Hg₆S₅Se (space group P3m1, trigonal) by PW91 => cell volume (12 atoms) 320.5 Å³, volume per atom 26.71 Å³